Calculated properties

## KH2PO3S in Cm, No. 8
r²SCAN results
elastic constant (C46): -1.8 GPa

## SnZr3O in Cmcm, No. 63
r²SCAN results
electrons per atom (filled shells, O 2p): 4.8
band centre from the Fermi level (filled shells, O 2p): -7.07 eV

## TaBi2YO7 in Imma, No. 74
r²SCAN results
elastic constant (C44): 95.6 GPa
elastic constant (C55): 54.3 GPa
elastic constant (C66): 76.0 GPa

## Pd3Cs2Se4 in Fmmm, No. 69, temperature: 300 K
r2SCAN+rVV10 results
lattice thermal conductivity within one 100 nm grain (a): 2.2 W/(m K)
lattice thermal conductivity within one 100 nm grain (b): 2.1 W/(m K)
lattice thermal conductivity within one 100 nm grain (c): 0.37 W/(m K)